| formula | symmetry | system | functional | result | measured |
|---|---|---|---|---|---|
| Ag2WO4 (silver tungstate) | Pnnm | - | an independent-particle absorption spectrum (r2SCAN, shifted to HSE06's gap) | theoretical offset of the absorption edge above Eg 0.49 eV; birefringence at 589 nm 0.104; real part of the complex refractive index at 589 nm 2.26 | - |
| breyite (calcium metasilicate) | - | gap: HSE06, wavelength: 589, thickness: 500 | an independent-particle absorption spectrum (r2SCAN, shifted to HSE06's gap) | theoretical offset of the absorption edge above Eg 0.59 eV; real part of the complex refractive index at 589 nm 1.67; birefringence at 589 nm 0.007 | refractive index 1.63 (wollastonite, at 589 nm, single value), size of the birefringence 0.014 (wollastonite, triclinic, at 589 nm, natural mineral) |